Computed values

GaSbTe3 [P2_1/m, #11] | r2SCAN+rVV10 shifted to the HSE06 gap | refractive index in the long-wavelength limit 4.10 | high-frequency dielectric constant ε∞ 16.8 | n at 589 nm 5.29 | optical anisotropy Δn in the long-wavelength limit 0.311 | double refraction for 589 nm light 1.048 | photon energy at which the direct absorption coefficient reaches 1 μm⁻¹ 0.72 eV
Ba2ZnSbN [P21/m] | r2SCAN+rVV10 shifted to the HSE06 gap | refractive index in the long-wavelength limit 2.90 | high-frequency dielectric constant ε∞ 8.41 | n at 589 nm 3.75 | optical anisotropy Δn in the long-wavelength limit 0.526 | double refraction for 589 nm light 0.680 | photon energy at which the direct absorption coefficient reaches 1 μm⁻¹ 1.51 eV
strontium calcium niobium oxide (Sr3CaNb2O9) [P2_1/c, #14] | r2SCAN shifted to the HSE06 gap | refractive index in the long-wavelength limit 2.02 | high-frequency dielectric constant ε∞ 4.08 | n at 589 nm 2.07 | optical anisotropy Δn in the long-wavelength limit 0.034 | double refraction for 589 nm light 0.038 | Abbe's number 30
C7H13BF3N [P2_1/m, #11] | r2SCAN+rVV10 shifted to the HSE06 gap | refractive index in the long-wavelength limit 1.55 | high-frequency dielectric constant ε∞ 2.42 | n at 589 nm 1.56 | optical anisotropy Δn in the long-wavelength limit 0.008 | double refraction for 589 nm light 0.008 | Abbe's number 85
C10H24CuN4O14 [P-1] | r2SCAN+rVV10 shifted to the HSE06 gap | refractive index in the long-wavelength limit 1.55 | high-frequency dielectric constant ε∞ 2.41 | n at 589 nm 1.56 | optical anisotropy Δn in the long-wavelength limit 0.147 | double refraction for 589 nm light 0.157 | Abbe's number 65
Li2BiSbSe4 [P2/m, #10] | r2SCAN shifted to the HSE06 gap with spin–orbit coupling | refractive index in the long-wavelength limit 3.68 | high-frequency dielectric constant ε∞ 13.5 | n at 589 nm 4.31 | optical anisotropy Δn in the long-wavelength limit 0.244 | double refraction for 589 nm light 0.324 | photon energy at which the direct absorption coefficient reaches 1 μm⁻¹ 1.03 eV
ordered Cs0.25Rb0.75Cl [Pm-3m, #221] | r2SCAN+rVV10 shifted to the HSE06 gap | refractive index in the long-wavelength limit 1.55 | high-frequency dielectric constant ε∞ 2.41 | n at 589 nm 1.57 | Abbe's number 50 | photon energy at which the direct absorption coefficient reaches 1 μm⁻¹ 6.30 eV | calculated offset of the absorption onset above the band gap 0.21 eV
Pb5(AsO4)3Cl [P63/m] | r2SCAN shifted to the HSE06 gap with spin–orbit coupling | refractive index in the long-wavelength limit 2.11 | high-frequency dielectric constant ε∞ 4.43 | n at 589 nm 2.18 | optical anisotropy Δn in the long-wavelength limit 0.017 | double refraction for 589 nm light 0.020 | Abbe's number 22 [experiment: refractive index 2.14 (mimetite, at 589 nm, single value for anisotropic crystal), size of the birefringence 0.015 (mimetite, single crystal, at 589 nm)]
CsAuC2 [P4/mmm] | r2SCAN shifted to the HSE06 gap | refractive index in the long-wavelength limit 1.94 | high-frequency dielectric constant ε∞ 3.76 | n at 589 nm 2.07 | optical anisotropy Δn in the long-wavelength limit 0.639 | double refraction for 589 nm light 0.874 | photon energy at which the direct absorption coefficient reaches 1 μm⁻¹ 2.78 eV
Rb2MnBrCl5 [I4mm] | r2SCAN+U+rVV10 shifted to the HSE06 gap | refractive index in the long-wavelength limit 2.03 | high-frequency dielectric constant ε∞ 4.14 | n at 589 nm 2.41 | optical anisotropy Δn in the long-wavelength limit 0.088 | double refraction for 589 nm light 0.257 | photon energy at which the direct absorption coefficient reaches 1 μm⁻¹ 2.00 eV
SrMgCo(PO4)2 [P-1] | r2SCAN+U shifted to the HSE06 gap | refractive index in the long-wavelength limit 1.67 | high-frequency dielectric constant ε∞ 2.80 | n at 589 nm 1.69 | optical anisotropy Δn in the long-wavelength limit 0.026 | double refraction for 589 nm light 0.029 | Abbe's number 67
Rb2ScGaBr6 [R-3] | r2SCAN+rVV10 shifted to the HSE06 gap | refractive index in the long-wavelength limit 1.93 | high-frequency dielectric constant ε∞ 3.73 | n at 589 nm 2.02 | optical anisotropy Δn in the long-wavelength limit 0.034 | double refraction for 589 nm light 0.038 | Abbe's number 14
Pb5S2I6 [C2/m, #12] | r2SCAN+rVV10 shifted to the HSE06 gap | refractive index in the long-wavelength limit 2.66 | high-frequency dielectric constant ε∞ 7.06 | n at 589 nm 2.92 | optical anisotropy Δn in the long-wavelength limit 0.110 | double refraction for 589 nm light 0.142 | photon energy at which the direct absorption coefficient reaches 1 μm⁻¹ 2.83 eV
K2Pb2S3 [I213] | r2SCAN shifted to the HSE06 gap with spin–orbit coupling | refractive index in the long-wavelength limit 2.60 | high-frequency dielectric constant ε∞ 6.77 | n at 589 nm 3.12 | photon energy at which the direct absorption coefficient reaches 1 μm⁻¹ 1.63 eV | calculated offset of the absorption onset above the band gap 0.10 eV | photon energy at which the direct absorption coefficient reaches 10 μm⁻¹ 2.13 eV
calcium copper zinc phosphide (Ca2CuZn2P3) [P6_3/mmc, #194] | r2SCAN shifted to the HSE06 gap | refractive index in the long-wavelength limit 3.09 | high-frequency dielectric constant ε∞ 9.56 | n at 589 nm 3.57 | optical anisotropy Δn in the long-wavelength limit 0.097 | double refraction for 589 nm light 0.185 | photon energy at which the direct absorption coefficient reaches 1 μm⁻¹ 2.33 eV
Rb2KFeOF5 [I4mm, #107] | r2SCAN+U shifted to the HSE06 gap | refractive index in the long-wavelength limit 1.56 | high-frequency dielectric constant ε∞ 2.44 | n at 589 nm 1.58 | optical anisotropy Δn in the long-wavelength limit 0.189 | double refraction for 589 nm light 0.217 | Abbe's number 31
NbSe2ICl [P-1, #2] | r2SCAN+rVV10 shifted to the HSE06 gap | refractive index in the long-wavelength limit 2.66 | high-frequency dielectric constant ε∞ 7.10 | n at 589 nm 2.96 | optical anisotropy Δn in the long-wavelength limit 0.285 | double refraction for 589 nm light 0.410 | photon energy at which the direct absorption coefficient reaches 1 μm⁻¹ 2.00 eV
rubidium lithium protactinium sulfide (Rb2Li2PaS4) [C2/m, #12] | r2SCAN+rVV10 shifted to the HSE06 gap | refractive index in the long-wavelength limit 2.03 | high-frequency dielectric constant ε∞ 4.11 | n at 589 nm 2.11 | optical anisotropy Δn in the long-wavelength limit 0.084 | double refraction for 589 nm light 0.099 | photon energy at which the direct absorption coefficient reaches 1 μm⁻¹ 2.49 eV
La6Ti2O5S8 [P2_1/m, #11] | r2SCAN shifted to the HSE06 gap | refractive index in the long-wavelength limit 2.50 | high-frequency dielectric constant ε∞ 6.23 | n at 589 nm 2.66 | optical anisotropy Δn in the long-wavelength limit 0.052 | double refraction for 589 nm light 0.076 | photon energy at which the direct absorption coefficient reaches 1 μm⁻¹ 2.65 eV
rubidium lithium tin oxide (RbLiSnO2) [C2/m, #12] | r2SCAN+rVV10 shifted to the HSE06 gap | refractive index in the long-wavelength limit 1.96 | high-frequency dielectric constant ε∞ 3.84 | n at 589 nm 2.06 | optical anisotropy Δn in the long-wavelength limit 0.193 | double refraction for 589 nm light 0.271 | Abbe's number 11
iron aluminum oxide (FeAlO3) [R-3, #148] | r2SCAN+U shifted to the HSE06 gap | refractive index in the long-wavelength limit 2.03 | high-frequency dielectric constant ε∞ 4.11 | n at 589 nm 2.09 | optical anisotropy Δn in the long-wavelength limit 0.031 | double refraction for 589 nm light 0.034 | Abbe's number 20
double perovskite Ca2GaNbO6 | r2SCAN shifted to the HSE06 gap | refractive index in the long-wavelength limit 2.05 | high-frequency dielectric constant ε∞ 4.22 | n at 589 nm 2.10 | optical anisotropy Δn in the long-wavelength limit 0.013 | double refraction for 589 nm light 0.015 | Abbe's number 32
GdYO2Cl2 [P4mm] | r2SCAN shifted to the HSE06 gap | refractive index in the long-wavelength limit 1.95 | high-frequency dielectric constant ε∞ 3.79 | n at 589 nm 1.97 | optical anisotropy Δn in the long-wavelength limit 0.040 | double refraction for 589 nm light 0.042 | Abbe's number 51
LaOSe [Cmce] | r2SCAN shifted to the HSE06 gap | refractive index in the long-wavelength limit 2.53 | high-frequency dielectric constant ε∞ 6.40 | n at 589 nm 2.78 | optical anisotropy Δn in the long-wavelength limit 0.431 | double refraction for 589 nm light 0.665 | photon energy at which the direct absorption coefficient reaches 1 μm⁻¹ 2.31 eV
LiPbP3O9 [P-1, #2] | r2SCAN shifted to the HSE06 gap | refractive index in the long-wavelength limit 1.71 | high-frequency dielectric constant ε∞ 2.91 | n at 589 nm 1.73 | optical anisotropy Δn in the long-wavelength limit 0.041 | double refraction for 589 nm light 0.042 | Abbe's number 52
KTl2Sc3F12 [R-3m] | r2SCAN shifted to the HSE06 gap with spin–orbit coupling | refractive index in the long-wavelength limit 1.56 | high-frequency dielectric constant ε∞ 2.45 | n at 589 nm 1.58 | optical anisotropy Δn in the long-wavelength limit 0.048 | double refraction for 589 nm light 0.051 | Abbe's number 47
cesium rubidium iridium bromide (Cs2RbIrBr6) [Fm-3m, #225] | r2SCAN+rVV10 shifted to the HSE06 gap | refractive index in the long-wavelength limit 1.84 | high-frequency dielectric constant ε∞ 3.39 | n at 589 nm 1.89 | Abbe's number 25 | photon energy at which the direct absorption coefficient reaches 1 μm⁻¹ 3.74 eV | calculated offset of the absorption onset above the band gap 0.58 eV
ordered In0.75Al0.25N [Cm, #8] | r2SCAN shifted to the HSE06 gap | refractive index in the long-wavelength limit 2.44 | high-frequency dielectric constant ε∞ 5.97 | n at 589 nm 2.57 | optical anisotropy Δn in the long-wavelength limit 0.048 | double refraction for 589 nm light 0.159 | photon energy at which the direct absorption coefficient reaches 1 μm⁻¹ 1.49 eV
thallium thorium uranium oxide (Tl2ThU3O12) [R-3m, #166] | r2SCAN shifted to the HSE06 gap | refractive index in the long-wavelength limit 1.98 | high-frequency dielectric constant ε∞ 3.91 | n at 589 nm 2.04 | optical anisotropy Δn in the long-wavelength limit 0.012 | double refraction for 589 nm light 0.000 | Abbe's number 22
PbLaO2(NO3) [Cm, #8] | r2SCAN+rVV10 shifted to the HSE06 gap | refractive index in the long-wavelength limit 2.00 | high-frequency dielectric constant ε∞ 4.02 | n at 589 nm 2.06 | optical anisotropy Δn in the long-wavelength limit 0.167 | double refraction for 589 nm light 0.180 | Abbe's number 23
Rb2Pt(OH)6 [R-3] | r2SCAN shifted to the HSE06 gap | refractive index in the long-wavelength limit 1.74 | high-frequency dielectric constant ε∞ 3.02 | n at 589 nm 1.77 | optical anisotropy Δn in the long-wavelength limit 0.036 | double refraction for 589 nm light 0.040 | Abbe's number 39
yttrium silver sulfide (YAgS2) [R-3m, #166] | r2SCAN+rVV10 shifted to the HSE06 gap | refractive index in the long-wavelength limit 2.26 | high-frequency dielectric constant ε∞ 5.13 | n at 589 nm 2.39 | optical anisotropy Δn in the long-wavelength limit 0.158 | double refraction for 589 nm light 0.174 | Abbe's number 14